Within DFT (r2SCAN), Ag2PO3F (space group C2/c, No. 15) is found to have a mean Bader atomic volume of silver of 18.3 Å³, a mean Bader atomic volume of phosphorus of 2.9 Å³, a mean Bader atomic volume of oxygen of 13.7 Å³ and a mean Bader atomic volume of fluorine of 13.5 Å³.
Within DFT (r2SCAN), BaMgPdZn2 (space group Imm2, No. 44) is found to have a mean Bader atomic volume of barium of 26.8 Å³, a mean Bader atomic volume of magnesium of 8.5 Å³, a mean Bader atomic volume of palladium of 30.1 Å³ and a mean Bader atomic volume of zinc of 24.2 Å³.
Within DFT (r2SCAN), ordered Ba1.5Sr0.5YSbO6 (space group R3, No. 146) is found to have a mean Bader atomic volume of barium of 22.5 Å³, a mean Bader atomic volume of strontium of 17.6 Å³, a mean Bader atomic volume of yttrium of 11.8 Å³, a mean Bader atomic volume of antimony of 8.7 Å³ and a mean Bader atomic volume of oxygen of 14.1 Å³.
Within DFT (r2SCAN), SrIn2Sn3 (space group C2/c, No. 15) is found to have a mean Bader atomic volume of strontium of 20.1 Å³, a mean Bader atomic volume of indium of 28.4 Å³ and a mean Bader atomic volume of tin of 31.3 Å³.
Within r2SCAN+rVV10, SrTeS3 (space group Pna21) is found to have a mean Bader atomic volume of strontium of 19.4 Å³, a mean Bader atomic volume of tellurium of 21.4 Å³ and a mean Bader atomic volume of sulfur of 30.8 Å³.
RbCu2VS4 (space group Ama2, No. 40) was studied in DFT (r2SCAN), where its mean Bader atomic volume of rubidium equals 28.7 Å³, its mean Bader atomic volume of copper equals 13.4 Å³, its mean Bader atomic volume of vanadium equals 9.3 Å³ and its mean Bader atomic volume of sulfur equals 29.7 Å³.
Within r2SCAN+U, Li4NiPdO6 (space group C2, No. 5) is found to have a mean Bader atomic volume of lithium of 2.8 Å³, a mean Bader atomic volume of nickel of 6.6 Å³, a mean Bader atomic volume of palladium of 10.6 Å³ and a mean Bader atomic volume of oxygen of 12.1 Å³.
La2Mg3In4 (space group Cmce, No. 64) was studied in DFT (r2SCAN), where its mean Bader atomic volume of lanthanum equals 27.0 Å³, its mean Bader atomic volume of magnesium equals 9.0 Å³ and its mean Bader atomic volume of indium equals 39.4 Å³.